Simulation summary

We ran DFT (r2SCAN) on Zn2Ga2Sn (I4/mmm) and found that its lightness in the CIE L*a*b* color space is 93, its colour parameter a* is 0.00, its b* (CIELAB color) is 1 and its C* (CIELAB color) is 1.
We ran DFT (r2SCAN) on Y5RhIn2 (Pbam, #55) and found that its lightness in the CIE L*a*b* color space is 76, its colour parameter a* is 2, its b* (CIELAB color) is 10 and its C* (CIELAB color) is 10.
We ran DFT (r2SCAN) on B2 LaMg (Pm-3m) and found that its lightness in the CIE L*a*b* color space is 81, its colour parameter a* is 6, its b* (CIELAB color) is 0.00 and its C* (CIELAB color) is 6.
When LaCu2Zn (R3m, #160) is calculated with DFT (r2SCAN), the lightness in the CIE L*a*b* color space is 82, the colour parameter a* is 4, the b* (CIELAB color) is 7 and the C* (CIELAB color) is 8.